First-principles data

## Pd3Cu3TiY [Pm, #6]
LDA results
remark: doubtful: it includes the strain energy of another functional's geometry
energy of mixing ΔE_mix (reference states: YTiPd6 and YTiCu6, both in space group Pmm2): -30.02 meV atom⁻¹